1. CsAuThTe3 (Cmcm): r²SCAN+rVV10 shortest Au–Te distance 2.77 angstrom, shortest Th–Te distance 3.11 angstrom, shortest Cs–Te distance 3.78 angstrom
2. Cu5Al4(110) surface (I4/mmm), 5.6 Å slab: EAM (force field) specific surface energy 1.2 J m-2
3. Ti2GeSi2 (Immm): PBEsol (remark: without LO-TO splitting) highest Γ-point phonon frequency 469 cm^-1
4. RaMgBiH (P3m1): mTASK directionally averaged hole effective mass (harmonic mean) 0.398 m_0
5. Sr2In2O5 (C2/m), vacancy on the Sr sublattice (VSr), at the allowed chemical potentials that minimize its formation energy: r²SCAN with HSE06 band edges (remark: further charges may be stable) E_form (E_F at midgap) 1.82 eV
6. Mg2CdTeSe2 (Cmc21), Se migration by the interstitial mechanism, path: the easiest: HSE06 on a learned potential's paths E_m 0.49 eV
7. HfTi2W (Fm-3m): r2SCAN max. atomic moment 0.59 μB, J_s 0.31 T, abs(P(E_F)) 12 %, lowest energy among non-FM spin configurations, referenced to FM 4.8 meV per magnetic atom
8. K2MnI5 (I4mm), (100) surface, 12.5 Å film: PBEsol+DMFT largest long-lived d-shell local moment in the paramagnetic state 4.395 μB, largest instantaneous d-electron local moment 4.467 μB
9. CrVMoO6 (P42nm): HSE06 maximum absolute site-projected moment within Cr spheres 2.43 μB, maximum absolute site-projected moment within V spheres 0.89 μB, maximum absolute site-projected moment within Mo spheres 0.58 μB
10. CuInTe2 (R3m): r²SCAN+rVV10 average Bader volume per Cu atom 17.5 Å^3, average Bader volume per In atom 24.7 Å^3, average Bader volume per Te atom 38.4 Å^3
11. Sr3CoMn2O9 (C2/m): r²SCAN+U magnetic moment 0.7 Bohr magnetons per atom
12. HfTiVN3 (P3m1): PBEsol minimum optical phonon frequency ω_min at the Γ point (imaginary modes negative) 141.3 cm^-1
13. KCu4As2 (R-3m): r2SCAN imaginary dielectric function ε_2 (interband only) at 3 eV 11, imaginary dielectric function ε_2 (interband only) at 5 eV 6.9
14. In(001)/Ni3N(0001) interface, coincidence cell 3: r²SCAN+rVV10 work of interfacial separation 2.85 J m-2, closest atomic contact across the interface 2.51 angstrom, contact potential difference V_CPD -1.17 eV
15. ZnSc2Se4 spinel: r2SCAN bulk elastic modulus 68 GPa
16. Ba2InAsO6 (Fm-3m): LDA volume 13 Å³ per atom
17. Gd3AsS2 (P-3m1): r2SCAN volume 23 Å³ per atom
18. gillespite II (BaFeSi4O10), (001)-oriented surface, top layer Ba, then 2 O, from the bulk band edges: HSE06 surface EA -0.4 eV
19. η2-CuAl: r2SCAN pressure coefficient of the highest-frequency mode 5.1 cm-1/GPa, mode Grüneisen parameter of the highest-frequency phonon 1.61, lowest Grüneisen parameter among modes from 50 cm-1 upward 1.4, K 126 GPa
20. Hf6P2N (C2/m): r2SCAN plasma frequency ω_p 3.20 eV, RMS Fermi velocity 3.96 ×10⁵ m/s, ρλ 19.7 ×10⁻¹⁶ Ω m², minimum plasma frequency 2.22 eV, ω_p,max 4.02 eV, ρλ product along the best axis 12.5 ×10⁻¹⁶ Ω m²
21. Pd2Pt8Cu (C2/m): r2SCAN 450 nm reflectance 70 %, 550 nm reflectance 74 %, 633 nm reflectance 76 %, 650 nm reflectance 77 %
22. ZrMoMn4 (F-43m): r2SCAN zz component of the Zr electric-field-gradient tensor in its principal axis system 2.48 ×10²¹ V/m², electric field gradient asymmetry η at the zirconium nucleus 0.63, magnitude of C_Q(Zr) 10.5 MHz, highest nuclear quadrupole resonance frequency of zirconium 2.96 MHz, zz component of the Mo electric-field-gradient tensor in its principal axis system -1.24 ×10²¹ V/m², electric field gradient asymmetry η at the molybdenum nucleus 0.63
23. KZn2Cd2As3 (R-3m): LDA volume 23 Å³ per atom
24. Li4CoSbO6 (C2): r²SCAN+U volume 9 Å³ per atom